| Crystal | Symmetry | System | Theory | Remark | Result |
|---|---|---|---|---|---|
| rhombohedral Rh3Zn2Ge2 | R-3m | - | r²SCAN | - | unsigned quadrupole coupling constant (QCC) of Ge 53.1 MHz; highest nuclear quadrupole resonance frequency of germanium 8.85 MHz |
| SrCdSbBr | R-3m | - | r²SCAN+rVV10 | - | calculated bandgap energy 0.7 eV |
| Y3Pd2 | R-3 | - | r²SCAN+rVV10 | - | ω_p,a 1.78 eV; plasma energy along the b direction 1.78 eV; c-axis plasma energy ħω_p 2.11 eV; largest plasma energy ħω_p along any direction 2.11 eV |
| In2O3 | R-3 | (11-20) surface, 11.1 Å film | r²SCAN+D3(BJ)-ATM | - | surface formation energy 1.5 J/m² |
| nickelaustinite (CaNi(AsO4)(OH)) | - | - | r²SCAN+U | - | linear pressure coefficient of E_g -2.8 meV/GPa; calculated ∂E_g/∂(ln V) 0.29 eV; calculated slope of the minimum direct gap vs. ln(V/V_0) 0.34 eV; relative change in magnetic moment per unit volumetric strain, (dM/M)/(dV/V) -0.01; bulk modulus B 101 GPa |
| orthorhombic FePd4Pt3 | Pmmn | - | r²SCAN + spin-orbit coupling | - | spin magnetisation 0.54 T |
| SrPbSiO4 | P212121 | - | r²SCAN | without LO-TO splitting | ω_max(Γ) 957 cm-1 |
| monoclinic Ba2LaPaO6 | P21/c | - | HSE | - | calculated minimum direct energy gap 5.46 eV; calculated band gap with SOC 4.92 eV; calculated minimum direct band gap with spin-orbit coupling 5.07 eV |